wollastonite (CaSiO₃) (P1̄) by DFT (r2SCAN) => unit cell volume 397.2 Å³, number of atoms in the cell 30
hafnium nickel germanide Hf₆NiGe₂ (P6̄2m) by DFT (PBEsol) => volume of the unit cell 166.5 Å³, number of atoms in the cell 9, volume per atom 18.50 Å³
lanthanum silver copper sulfide La₄AgCu₆S₁₀ (P1̄) by DFT (r2SCAN) => volume of the unit cell (Z = 1) 412.2 Å³
4H-SnS₂ by DFT-LDA => volume of the conventional unit cell 131.1 Å³, number of atoms in the cell 6
cubic KZnF₃ by DFT (PBEsol) => volume of the unit cell 66.31 Å³, number of atoms in the cell 5
HgZn₃SeTe₃ (R3m) by hybrid DFT (HSE06) => cell volume (hexagonal axes) 696.6 Å³, number of formula units Z 3
cubic BaTiO₃ (Pm3̄m) by PET-MAD-S 1.6 (machine-learned potential) => unit cell volume (Z = 1) 63.70 Å³
niobium cadmium iodide NbCdI₄ (C2/m) by DFT-LDA => unit cell volume (12 atoms) 375.2 Å³
Pb2ZrHfSe6 (Cm) by rSCAN => unit cell volume 640.1 Å³, number of atoms in the cell 20
titanium silicide TiSi (Cmmm) by DFT-LDA => volume of the unit cell 55.17 Å³, number of formula units Z 2
PtAs2 (Pa-3) by DFT (PBEsol) => volume of the conventional unit cell (12 atoms) 214.6 Å³, volume per atom 17.88 Å³
ZrTi3Co2Si2 (Pm) by DFT (PBEsol) => volume of the conventional unit cell 117.5 Å³, number of formula units Z 1